DFT results

Crystal; Space group; Theory; Remark; Result
Ag₇Al₃; #12; DFT (PBEsol); -; "unit cell volume (Z = 2) 322.5 Å³; volume per atom 16.13 Å³"
BeGa₂O₄; #62; DFT (r2SCAN); -; "unit cell volume (28 atoms) 306.3 Å³; volume per atom 10.94 Å³"
Zr5In7Ga5Sn3; Cccm; DFT (r2SCAN); -; "unit cell volume (Z = 4) 1652 Å³; volume per atom 20.65 Å³"
lithium niobate; #14; DFT (PBEsol); -; unit cell volume (40 atoms) 478.1 Å³
Na₂CaOs₄P₄; #139; DFT (r2SCAN); -; unit cell volume (Z = 2) 380.6 Å³
CsVO3; Pbcm; r²SCAN0; -; "unit cell volume (Z = 4) 384.6 Å³; volume per atom 19.23 Å³"
PdIn₄; #125; DFT (r2SCAN); doubtful; "unit cell volume 247.8 Å³; number of formula units Z 2"
magnesium silicon arsenide; #33; DFT (PBEsol); -; "unit cell volume 374.5 Å³; number of formula units Z 4"